Computed values

r2SCAN predicts that Na2LiNpO4 in P2/m has an effective density of valence states at 300 K of 1.9e+21 per cm³, a distance to the next valence band of its spin of 0.47 eV and a distance to the valence top of the other spin of 1.68 eV. r2SCAN+rVV10 with HSE06 band edges gives Pnma LaAsTe(001) on Fd-3m MgAl2O4(100) a valence offset (film less substrate) of 4.83 eV and a conduction offset (film less substrate) of -1.98 eV. WC gives TaNbMoRh in F-43m a formation energy of -0.3 eV per atom. r2SCAN+rVV10 with HSE06 band edges predicts that antisite Te on the Zn sublattice in ordered Hg0.25Zn0.75Te in Pmn2_1, #31 (on the 2a site, fractional coordinates 0, 0.83, 0.5) has a unpaired electrons (charge +2) of 0.00, a unpaired electrons (charge +1) of 1, a unpaired electrons (charge 0) of 0.00 and a unpaired electrons (charge -2) of 0.00. r2SCAN+rVV10 predicts that BiSbP in P-1, #2 has a mean Bader charge (Bi) of 0.28 e, a mean Bader charge (Sb) of 0.13 e and a mean Bader charge (P) of -0.41 e. HSE06 with spin-orbit coupling, on the junction's k-mesh gives In3AlGeSiAs4 in Pmn2_1, #31 a calculated band gap of the junction's crystal, with spin-orbit coupling of 1.02 eV. r2SCAN+U gives Er2CuB4O10 in P2_1/c, #14 an other spins edge below the valence band top of 0.12 eV and an other spins edge above the conduction band bottom of 3.36 eV. r2SCAN+U predicts that Ba3CrO5 in I4/mcm, #140 (remark: has imaginary modes) has a most imaginary phonon frequency of -76 cm-1 and a highest phonon frequency of 770 cm-1.